Calculated properties

LDA predicts that Ba2SnS3 (P-3m1) has an elastic constant C13 of 44.85 GPa, an elastic constant C33 of 77.65 GPa, an elastic constant C44 of 42.45 GPa, a Poisson's ratio (Hill average) of 0.289, a longitudinal speed of sound in a polycrystal of 4.374 km/s and a transverse speed of sound in a polycrystal of 2.383 km/s.
r2SCAN+rVV10 predicts that Gd-155 Mossbauer data on LaGdO2Br2 (P4mm) has an isomer shift against a source in SmPd3 (Gd) of 0.56 mm/s, a quadrupole coupling (Gd) of 8.27 mm/s, a field gradient Vzz (Gd) of 18.8 ×10²¹ V/m² and a field gradient's asymmetry (Gd) of 0.00.
r2SCAN + spin-orbit coupling gives C13H9ClOS (P21) a valence spin splitting of 0.00 meV and a conduction spin splitting of 0.00 meV.
r²SCAN gives CuSiO3 (Pnma) a largest altermagnetic splitting of 0.11 eV, a mean altermagnetic splitting of 0.015 eV and a lead of the best altermagnetic order over the best other of 2.4 meV per magnetic atom.
r2SCAN+rVV10 predicts that Sn2BiF (P-1) has a formation energy of -0.88 eV per atom.
r²SCAN gives a self-trapped electron in SrMgSi (Pnma) (remark: no self-trapped carrier was found) a trapping energy of 0.00 eV.
r2SCAN+rVV10 gives La2AlSb4 (P-4m2) a plasma frequency of 4.12 eV, a rms Fermi velocity of 8.41 ×10⁵ m/s, a resistivity times mean free path of 28.2 ×10⁻¹⁶ Ω m², a lowest plasma frequency of 1.29 eV, a highest plasma frequency of 4.97 eV and a resistivity times mean free path along best axis of 19.9 ×10⁻¹⁶ Ω m².
r²SCAN gives CrAgAl2 (Fm-3m) a largest atomic moment of 3.51 μB, a magnetisation of 0.72 T, a size of the spin polarisation at Fermi level of 20 % and a lead of parallel spins over the best other order of 87 meV per magnetic atom.
r2SCAN+rVV10 gives BiSc4Se3 (Pmmm) a shear modulus of 45 GPa and a Young's modulus of 113 GPa.
r2SCAN+rVV10 gives Ba2TiS4 (Pnma) (at 300 K) a median free path (heat carriers) of 3.7 nm, a median speed (heat carriers) of 1.8 km/s and a median lifetime (heat carriers) of 2.0 ps.
HSE06 + spin-orbit coupling predicts that conduction-band electrons in α-selenium dioxide has a Seebeck coefficient at 600 K (doping 1e+18 per cm³) of -654 μV/K, a Seebeck coefficient at 600 K (doping 1e+19 per cm³) of -456 μV/K, a Seebeck coefficient at 600 K (doping 1e+20 per cm³) of -264 μV/K and a Seebeck coefficient at 600 K (doping 1e+21 per cm³) of -106 μV/K.
r2SCAN+rVV10 predicts that P63/mmc Nb2AlC(0001) on P21/c TaON(100) (remark: this method failed a lab check: work of separation) has a work of separation of 3.17 J/m².